compound; space group; functional; remark; result
Al2InNP2; Cm; DFT-HSE06; -; "volume of the unit cell 215.2 Å³; number of atoms in the cell 12"
Co4In3Sn2Sb; P3m1; PET-OMat-S (machine-learned potential); -; "unit cell volume 190.2 Å³; number of formula units Z 1"
KTlSn2Br6; R3; vdW-DF-cx; doubtful: it relaxed to a cell whose proportions differ from the given one's by over 8%; "cell volume V (hexagonal axes) 1091 Å³; number of formula units Z 3"
LiLaAg2; P4/mmm; DFT-PBEsol; -; cell volume (Z = 1) 89.30 Å³
Tl2BaSnTe4; Pnma; r²SCAN+rVV10; -; "volume of the conventional unit cell 1214 Å³; number of atoms in the cell 32"
Sn4SbTe3; I4/mmm; r²SCAN+rVV10; -; "unit cell volume 490.2 Å³; number of atoms in the cell 16"
Y2O(CN2)2; C2/c; DFT-r2SCAN; -; "volume of the unit cell (36 atoms) 426.2 Å³; volume per atom 11.84 Å³"
CuAg3; I4/mmm; DFT (LDA); -; "unit cell volume (Z = 2) 118.2 Å³; volume per atom 14.78 Å³"
MgB10N10; P3m1; DFT-r2SCAN; -; "unit cell volume 130.2 Å³; number of formula units Z 1"
EuAlGe; P-6m2; DFT-r2SCAN; -; "unit cell volume (Z = 1) 70.43 Å³; volume per atom 23.48 Å³"
Tl3Hf4; P6/mmm; DFT-PBEsol; -; unit cell volume (7 atoms) 151.8 Å³
NiCo2Mo; I-4m2; DFT-r2SCAN; -; "unit cell volume 93.50 Å³; number of formula units Z 2"
Sc2InS; R-3m; PET-OMat-S (machine-learned potential); -; unit cell volume (hexagonal axes, 12 atoms) 253.5 Å³
Sn4Ti6Zr; R-3m; DFT-r2SCAN; -; cell volume V (hexagonal axes, Z = 3) 636.1 Å³
VCr2Ag2S6; C2/m; DFT-r2SCAN; -; volume of the unit cell (Z = 4) 882.6 Å³
CaBa3Sb2O6; P-3m1; DFT-r2SCAN; -; "cell volume 221.5 Å³; number of formula units Z 1"